First-principles data

Q: What does r2SCAN, harmonic, at constant volume give for CsBaSr2Mg7Al9N16 (P1)?
A: The isochoric heat capacity at 298 K from r2SCAN harmonic lattice dynamics is 637 J/(mol K).

Task: estimate the r2SCAN+rVV10, harmonic, at constant volume result for Ag2TeS3 (Cc).
Answer: isochoric heat capacity at 298 K from r2SCAN harmonic lattice dynamics 140.4 J/(mol K)